Simulation summary

When CuMg14AlO16 (space group Pmmm) is calculated with r2SCAN, the high-frequency relative permittivity is 3.20, the ε_ion is 18.7, the optical refractive index is 1.79, the optical anisotropy Δn is 0.027, the below-bandgap Fresnel reflectance is 0.080 and the electronic dipole polarizability is 30.0 Å³ per formula unit. When La incorporated on the Ba sublattice (LaBa) in SrBa₃Sb₂O₉ (space group P-1) (Wyckoff 2i, at 0.01 1.0 0.25 in direct coordinates) is calculated with r²SCAN with HSE06 band edges, the no. of unpaired e⁻ (charge +1) is 0.00, the no. of unpaired e⁻ (charge 0) is 1 and the no. of unpaired e⁻ (charge -1) is 0.00. When Ta2Ni4Zn3 (space group P-3m1) is calculated with r2SCAN, the C11 is 302 GPa, the C12 is 156 GPa, the C13 is 119 GPa, the C33 is 327 GPa, the C44 is 38.0 GPa and the C14 is 42.4 GPa. We ran r²SCAN+rVV10 on the C₁₈H₁₂CuKN₂O₂(0 1 1) surface (space group P-1) (terminated by H (out of COH), with H (out of CH₂), C (out of CuC₂NH), CH (out of C₄H), C (out of CH₂), N, 2 H (out of CH₂), 3 C (out of C₄H), CuCNH (out of CuC₂NH), CH (out of CH₂), C, 2 C, CO (out of COH) and C₂H beneath) and found that its displacement of surface hydrogen atoms away from the middle of the slab is -0.26 angstrom. When Zr₄CS (space group C2/m) is calculated with r2SCAN, the R at λ = 450 nm is 42 %, the R at λ = 550 nm is 49 %, the R at λ = 633 nm is 51 % and the R at λ = 650 nm is 51 %. We ran HSE06 on amorphous Ge22Si5Se73 (remark: a learned potential made the glass) and found that its calculated Eg excluding tail states is 2.405 eV. We ran r²SCAN shifted to the HSE06 gap on TiCaF₆ (space group Fm-3m) and found that its direct-transition absorption onset at α = 10 × 10⁴ cm⁻¹ is 7.60 eV, its coefficient of direct absorption for 589 nm light is 0.00 per μm and its maximum theoretical PV efficiency for a 0.5-micrometer-thick absorber (direct absorption only) is 0.0 %. We ran r²SCAN+U on Mo₆LiCl₁₃ (space group P-1) and found that its C11 is 18.0 GPa, its C12 is 3.5 GPa, its C13 is 6.7 GPa, its C22 is 12.6 GPa, its C23 is 5.6 GPa and its C33 is 23.0 GPa.